[PBEsol+D3(BJ)] Ge₇C (Amm2): heat of formation = 0.32 eV atom⁻¹
[r2SCAN+U] BaCaMoF7 (P21/c): heat of formation = -3.65 eV atom⁻¹
[r2SCAN] La5NiPb3 (P63/mcm): heat of formation = -0.68 eV atom⁻¹
[r2SCAN] Dy6CrSi2S14 (P1): heat of formation = -1.87 eV atom⁻¹
[TPSS] La2SnCl2 (R-3m) (remark: doubtful: it includes the strain energy of another functional's geometry): heat of formation = -1.63 eV atom⁻¹
[r2SCAN] GaNb₃O₉ (Pmc2₁): heat of formation = -2.65 eV atom⁻¹
[r2SCAN+rVV10] C₁₀H₁₀CoI (Cmcm): heat of formation = 0.00 eV atom⁻¹
[MACE-MPA-0+D3(BJ) (machine-learned potential)] NbCl₅ (P6₃/mmc): heat of formation = -1.42 eV atom⁻¹ [expt.: NbCl5 (monoclinic, C2/m): formation enthalpy -797.5 kJ/mol (298 K)]
[r2SCAN] Y₃Mg₃Zn₂Al (P6̄2m): heat of formation = -0.30 eV atom⁻¹
[r2SCAN] Cu₀.₂₅₄Rh₀.₇₄₆ (Fm3̄m), random substitutional alloy: heat of formation = 0.05 eV atom⁻¹
[N12] BaCu₂InSeS₃ (Cm): heat of formation = -0.67 eV atom⁻¹
[optB88-vdW] Mo₄Au (Fmmm) (remark: doubtful: it includes the strain energy of another functional's geometry): heat of formation = 0.12 eV atom⁻¹
[r2SCAN+rVV10] RbAuNpTe₃ (Cmcm): heat of formation = -0.99 eV atom⁻¹
[LDA] SrLaYAg (P4mm): heat of formation = -0.11 eV atom⁻¹
[r2SCAN] ordered Cd₀.₇₅Zn₀.₂₅S (P4̄3m): heat of formation = -0.84 eV atom⁻¹
[BEEF-vdW] Ag₃AsS₄ (I4̄2m): heat of formation = -0.12 eV atom⁻¹
[r2SCAN] ZrAu₃Zn₂ (P3̄m1): heat of formation = -0.39 eV atom⁻¹
[PET-OMat-S (machine-learned potential)] Ba₂LiAg₃Ge₄ (P4̄m2): heat of formation = -0.32 eV atom⁻¹
[r2SCAN] TaMn (Pm3̄m): heat of formation = -0.13 eV atom⁻¹
[r2SCAN+U] cubic perovskite RbMnCl₃: heat of formation = -1.92 eV atom⁻¹ [expt.: RbMnCl3 (hexagonal, hexagonal BaTiO3 type, P63/mmc): formation enthalpy -224.7 kcal/mol (298 K, solution calorimetry)]
[PBEsol] Ti₂Co₂NiCuIn₂ (P4̄m2): heat of formation = -0.28 eV atom⁻¹
[r2SCAN+rVV10] BaAuTe₂ (I4̄2d): heat of formation = -0.99 eV atom⁻¹
[PBEsol] Sc₄AgNi₂Li (R3̄m): heat of formation = -0.27 eV atom⁻¹
[r2SCAN] CaMg₂N₂ (P3̄m1): heat of formation = -0.99 eV atom⁻¹
[r2SCAN+rVV10] ZrP₂S₆ (C2/m): heat of formation = -0.70 eV atom⁻¹
[r2SCAN] ScCu4Al (F-43m): heat of formation = -0.32 eV atom⁻¹
[r2SCAN+U] Tl2Co(H2P2O7)2·2H2O (P-1): heat of formation = -1.77 eV atom⁻¹
[PBEsol] TiPtCuAu (I4̄m2): heat of formation = -0.47 eV atom⁻¹
[r2SCAN] Ca₅MgAg₆ (Immm): heat of formation = -0.25 eV atom⁻¹
[PBEsol] Ti₅Cr (P6̄2m): heat of formation = 0.14 eV atom⁻¹
[PBEsol] La₂Ag₂Cu (C2/m): heat of formation = -0.21 eV atom⁻¹
[rSCAN] Ti2MoRu4Ag (P4/mmm) (remark: doubtful: it includes the strain energy of another functional's geometry): heat of formation = -0.24 eV atom⁻¹